Formula & Symmetry & Method & Cell volume per atom [A^3/atom] \\
\hline
SrCuTeO5 & C2/c & r²SCAN+U & 13.1 \\